compound	symmetry	case	theory	formation energy from the elements [eV per atom]
triclinic Rh3Se4	#2	-	r2SCAN	-0.45
orthorhombic Ba2Sc2O5	#46	-	PBE0	-3.27
monoclinic Am(BF4)2	#12	-	r2SCAN	-3.33
Ti3WC2N2	R-3m	-	PET-OMAD-S (machine-learned potential)	-1.24
Hf0.25Mg0.75B2	#191	disordered solid solution	r2SCAN	-0.38
orthorhombic MnCo2	#63	-	r2SCAN	-0.14
tetragonal MgIr8	#139	-	r2SCAN	-0.04
orthorhombic ZnMnSiO4	#63	-	r²SCAN+U	-2.41